1. monoclinic HfO2, Al–Y defect pair (Al(Hf)–Y(Hf)): HSE06 metastable double acceptor level (-1/-2) above Ev 1.27 eV, metastable double acceptor level (-1/-2) below Ec 4.41 eV
2. HfSiO4 [I4_1/amd], P–vacancy defect pair (P(Si)–V(Hf)): r²SCAN (remark: P_Si–v_Hf(-5) may not be converged; P_Si–v_Hf can rearrange into a lower defect) metastable transition level (-4/-5) above Ev 4.57 eV